Simulation summary

Ca₃LaInSnGe₄ (Pm, #6); r2SCAN meta-GGA; unit cell volume: 248.7 Å³; number of atoms in the cell: 10; volume per atom: 24.87 Å³
Li₂Mn₂OS₂ (I4/mmm, #139); r²SCAN+rVV10; conventional cell volume (Z = 2): 207.8 Å³